Computed values

r2SCAN predicts that Cu3Pt3Se8 in #166 has a unit-cell volume (hexagonal axes) of 885.4 Å³ and a number of atoms in the cell of 42. PBEsol gives N3O4Sc3Ti2 in #71 a unit-cell volume of 266.2 Å³, a number of formula units Z of 2 and a volume per atom of 11.09 Å³. PET-OMAD-S (machine-learned potential) predicts that ISbSr2 in #166 has a volume of the unit cell (hexagonal axes) of 458.2 Å³ and a number of atoms in the cell of 12. r2SCAN predicts that IrNiSi in #216 has a unit cell volume (12 atoms) of 161.2 Å³ and a volume per atom of 13.43 Å³. HSE06 gives Al2S3 in #12 a unit cell volume of 358.3 Å³ and a number of formula units Z of 4. r2SCAN predicts that As2CaMgRb2 in #115 has a conventional cell volume of 190.5 Å³ and a number of formula units Z of 1. PBE predicts that FeO6PbRuSr in #216 has a unit-cell volume (40 atoms) of 500.2 Å³. r2SCAN+rVV10 gives ZrTiN2 in C2/m a volume of the conventional unit cell of 85.76 Å³ and a number of formula units Z of 2. HSE06 gives ScNbO4 in C2/m a cell volume of 326.4 Å³ and a number of atoms in the cell of 24. r2SCAN gives β-AgGaO2 a volume of the unit cell of 217.9 Å³ and a number of formula units Z of 4. SevenNet-0 (machine-learned potential) predicts that L11 CoPt has a unit-cell volume (hexagonal axes, Z = 3) of 82.31 Å³. r2SCAN+U predicts that NiO5V2 in #2 has a unit-cell volume of 352.3 Å³ and a number of atoms in the cell of 32. LDA predicts that In2NiPd in #123 has a unit cell volume of 63.08 Å³ and a number of formula units Z of 1. r2SCAN+U gives BaCo6O42Si12Sr11 in #1 a conventional cell volume of 1009 Å³ and a number of atoms in the cell of 72. HSE06 gives AgAuCuTe4V in #16 a unit cell volume of 244.2 Å³, a number of atoms in the cell of 8 and a volume per atom of 30.53 Å³. HSE12 gives AgAuNiSr in #160 a cell volume V (hexagonal axes) of 275.2 Å³, a number of atoms in the cell of 12 and a volume per atom of 22.93 Å³. r2SCAN+rVV10 gives C6H9ClN2O6P2 in P-1 a volume of the unit cell (52 atoms) of 522.1 Å³. r2SCAN gives ErMoN2 in #62 a volume of the conventional unit cell of 187.2 Å³ and a number of atoms in the cell of 16. r2SCAN predicts that CsI3Sn in #62 (remark: it relaxed far from the starting structure) has a cell volume V of 946.8 Å³ and a number of atoms in the cell of 20. rigid-ion Morse (force field) gives O8Ti3Zr in #3 a conventional cell volume of 131.3 Å³ and a number of formula units Z of 1. r2SCAN+rVV10 predicts that LuN2OTa in #26 has a cell volume of 122.7 Å³ and a number of formula units Z of 2. PET-OMat-S (machine-learned potential) predicts that AlCrFe2 in #123 has a unit cell volume (4 atoms) of 45.20 Å³. r2SCAN gives Cd2Hg3S5 in #160 a volume of the unit cell (hexagonal axes) of 776.4 Å³, a number of formula units Z of 3 and a volume per atom of 25.88 Å³. r2SCAN+rVV10 predicts that Rb6InBi3 in P21/m has a unit cell volume (Z = 2) of 868.4 Å³.